Calculated properties

| crystal | space group | functional | remark | intrinsic carrier concentration at 300 K [per cm³] | intrinsic carrier concentration at 600 K [per cm³] | intrinsic carrier concentration at 900 K [per cm³] |
|---|---|---|---|---|---|---|
| cubic CRh₃Y | Pm3̄m | r²SCAN + SOC | The undoped crystal's own electrons and holes change the coefficient by 10 μV/K or more up to 10²⁰ per cm³ at 300 K, up to 10²¹ at 600 K and up to 10²¹ at 900 K, and the second set's often at heavier doping and lower temperature too. Those values, of which some even have their sign reversed, hang on the overlap, and on giving electrons and holes the same relaxation time. r2SCAN can close a real gap. HSE06 gives these bands no gap | 6.2e+20 | 6.6e+20 | 8e+20 |